Simulation summary

According to DFT-PBEsol, CdHgSeTe (space group R3m) has a cell volume V (hexagonal axes) of 378.4 Å³ and a number of atoms in the cell of 12.
According to vdW-DF, Cs$_2$Ca$_2$AsSb (space group P4mm) has a cell volume V of 251.1 Å³, a number of atoms in the cell of 6 and a volume per atom of 41.84 Å³.
At the DFT-r2SCAN level, Ca$_2$TeSe (space group P6$_3$/mmc) shows a cell volume V (8 atoms) of 234.4 Å³.
At the MACE-MPA-0 (machine-learned potential) level, ScHf$_2$NbO$_8$ (space group I$\bar{4}$) shows a cell volume V of 269.6 Å³ and a number of formula units Z of 2.
According to rev-vdW-DF2, Ge$_2$Sc$_2$Te$_5$ (space group R3m) has a cell volume V (hexagonal axes) of 777.9 Å³ and a number of atoms in the cell of 27.
At the r2SCAN+rVV10 level, Cs$_2$Ce$_2$SeS$_3$ (space group P3m1) shows a cell volume V (8 atoms) of 257.8 Å³ and a volume per atom of 32.22 Å³.
At the DFT-HSE06 level, Tl$_2$MnSiTe$_4$ (space group I$\bar{4}$2m) shows a cell volume V (Z = 2) of 513.6 Å³ and a volume per atom of 32.10 Å³.
According to DFT-PBEsol, SnGeSi (space group Imm2) has a cell volume V of 304.5 Å³ and a number of atoms in the cell of 12.
At the LDA+SOC level, Ru$_4$RhPt (space group P$\bar{6}$m2) shows a cell volume V of 80.54 Å³, a number of atoms in the cell of 6 and a volume per atom of 13.42 Å³.
According to r2SCAN+D3(BJ), CdNSe$_3$ (space group R$\bar{3}$) has a cell volume V (hexagonal axes, Z = 6) of 630.0 Å³ and a volume per atom of 21.00 Å³.
At the r2SCAN+rVV10 level, Rb$_2$PmBiS$_4$ (space group P2/m) shows a cell volume V of 227.7 Å³, a number of atoms in the cell of 8 and a volume per atom of 28.46 Å³.
At the PET-MAD-S 1.6 (machine-learned potential) level, rock-salt MgSe (space group Fm$\bar{3}$m) shows a cell volume V (8 atoms) of 164.2 Å³.
According to r2SCAN+D3(BJ), CaZnO2 (space group P3121) has a cell volume V (12 atoms) of 163.0 Å³ and a volume per atom of 13.58 Å³.
At the HSE06+D3 level, CNBr (space group Pmmn) shows a cell volume V of 133.6 Å³, a number of formula units Z of 2 and a volume per atom of 22.27 Å³.
According to MACE-MPA-0 (a learned potential that was trained on PBE), at its own relaxed structure and not DFT's, Na$_2$O$_2$ (space group P$\bar{6}$2m) has a cell volume V of 159.5 Å³, a number of atoms in the cell of 12 and a volume per atom of 13.29 Å³.
According to DFT-PBEsol, AgMn$_2$GaSe$_4$ (space group I$\bar{4}$2m) (remark: not the ground state) has a cell volume V of 387.9 Å³ and a number of formula units Z of 2.